{"formula": "hexagonal Al(IO₃)₃", "sg": "P6₃, hexagonal", "xc": "r2SCAN+rVV10", "unit cell volume (26 atoms) [Å³]": 357.0}
{"formula": "orthorhombic TiV₆Al", "sg": "Amm2, orthorhombic", "xc": "r²SCAN", "unit-cell volume [Å³]": 233.0, "number of formula units Z": 2}
{"formula": "monoclinic BaSe₂O₅", "sg": "P2₁/c, monoclinic", "xc": "HSE", "cell volume V (32 atoms) [Å³]": 537.3}
{"formula": "triclinic Sr₂Mg₂ZnHg₃Si₄", "sg": "P1, triclinic", "xc": "r²SCAN", "remark": "doubtful", "cell volume V [Å³]": 531.4, "number of atoms in the cell": 24, "volume per atom [Å³]": 22.14}
{"formula": "orthorhombic Rh₂PtCu₃", "sg": "Amm2, orthorhombic", "xc": "HSE", "volume of the conventional unit cell (Z = 2) [Å³]": 157.5}
{"formula": "tetragonal Na₂Ir₂O₇", "sg": "I4₁md, tetragonal", "xc": "r²SCAN", "conventional cell volume [Å³]": 521.4, "number of atoms in the cell": 44}
{"formula": "trigonal SrMn₂P₂", "sg": "P3̄m1, trigonal", "xc": "r²SCAN", "remark": "doubtful: it relaxed to a cell whose proportions differ from the given one's by over 8%", "unit cell volume (5 atoms) [Å³]": 110.6, "volume per atom [Å³]": 22.12}
{"formula": "tetragonal Ag₅Li₃", "sg": "P4/mmm, tetragonal", "xc": "WC", "volume of the conventional unit cell (Z = 1) [Å³]": 136.6}
{"formula": "tetragonal ErAu₂", "sg": "I4/mmm, tetragonal", "xc": "BEEF-vdW", "unit-cell volume [Å³]": 127.5, "number of formula units Z": 2}
{"formula": "CsRb2I6Br", "sg": "Cm", "xc": "r2SCAN+rVV10", "conventional cell volume (Z = 2) [Å³]": 875.4}
{"formula": "Na3Nb2O4", "sg": "R-3m", "xc": "r²SCAN", "unit-cell volume (hexagonal axes) [Å³]": 338.3, "number of formula units Z": 3}
{"formula": "tetragonal PdS", "xc": "r²SCAN", "unit cell volume (Z = 8) [Å³]": 278.1}
{"formula": "tetragonal NbCo₂Pd", "sg": "P4/mmm, tetragonal", "xc": "r²SCAN", "volume of the unit cell (4 atoms) [Å³]": 52.20}
{"formula": "tetragonal Zr₃Ni₄Bi₄", "sg": "I4̄2m, tetragonal", "xc": "r²SCAN", "volume of the conventional unit cell (Z = 2) [Å³]": 470.8}
{"formula": "Li2BaTe2", "sg": "I4/mmm", "xc": "GGA-PBE", "unit cell volume (10 atoms) [Å³]": 287.5}
{"formula": "monoclinic CoCu₄Al₅", "sg": "C2/m, monoclinic", "xc": "r²SCAN", "unit-cell volume (20 atoms) [Å³]": 267.3, "volume per atom [Å³]": 13.37}
{"formula": "Ag2HgPbS2Te2", "sg": "C2", "xc": "PET-MAD-S 1.6 (machine-learned potential)", "volume of the conventional unit cell (16 atoms) [Å³]": 475.1, "volume per atom [Å³]": 29.69}
{"formula": "Mg5VO6", "sg": "C2/m", "xc": "vdW-DF2", "cell volume V [Å³]": 239.2, "number of formula units Z": 2, "volume per atom [Å³]": 9.967}
{"formula": "tetragonal Sr₃Zr₂Se₇", "sg": "I4/mmm, tetragonal", "xc": "PET-OMat-S (machine-learned potential)", "cell volume V [Å³]": 707.0, "number of formula units Z": 2}
{"formula": "hexagonal SmScPd", "sg": "P6̄2m, hexagonal", "xc": "r²SCAN", "cell volume V [Å³]": 213.0, "number of formula units Z": 3, "volume per atom [Å³]": 23.67}
{"formula": "LuScTl2Se4", "sg": "P2/m", "xc": "r²SCAN", "unit cell volume (Z = 1) [Å³]": 217.2}
{"formula": "orthorhombic Li₂PdBr₄", "sg": "Cmce, orthorhombic", "xc": "r2SCAN+rVV10", "unit cell volume [Å³]": 641.5, "number of atoms in the cell": 28}
{"formula": "monoclinic Cs₂Na₃Br₅", "sg": "C2/m, monoclinic", "xc": "r2SCAN+rVV10", "cell volume (20 atoms) [Å³]": 680.4}
{"formula": "rhombohedral Mg₂Si₂Te₃", "sg": "R3̄m, rhombohedral", "xc": "optB86b-vdW", "unit-cell volume (hexagonal axes) [Å³]": 554.6, "number of formula units Z": 3}
{"formula": "Hf2TaSi2", "sg": "P4/mbm", "xc": "GGA-PBEsol", "volume of the conventional unit cell (10 atoms) [Å³]": 168.1}
{"formula": "orthorhombic PdPb₄", "sg": "Ccce, orthorhombic", "xc": "EAM (force field)", "unit cell volume (Z = 4) [Å³]": 578.5, "volume per atom [Å³]": 28.92}
{"formula": "orthorhombic TaNi₂Pd", "sg": "Pmmn, orthorhombic", "xc": "PET-OMat-S (machine-learned potential)", "volume of the unit cell (Z = 2) [Å³]": 107.4, "volume per atom [Å³]": 13.42}
{"formula": "trigonal Ta₄TeSe₇", "sg": "P3m1, trigonal", "xc": "rVV10", "cell volume (12 atoms) [Å³]": 282.5, "volume per atom [Å³]": 23.55}
{"formula": "hexagonal LuAgSn", "sg": "P6₃mc, hexagonal", "xc": "r²SCAN", "cell volume (Z = 2) [Å³]": 136.7}
{"formula": "Na2FeAlO4", "sg": "P41", "xc": "r2SCANh", "conventional cell volume [Å³]": 417.9, "number of formula units Z": 4}
{"formula": "monoclinic C₂H₂O₄·2H₂O", "sg": "P2₁/c, monoclinic", "xc": "r2SCAN+rVV10", "unit cell volume (28 atoms) [Å³]": 229.0}
{"formula": "tetragonal CsPb₂Br₅", "xc": "HSE", "conventional cell volume [Å³]": 1171, "number of formula units Z": 4}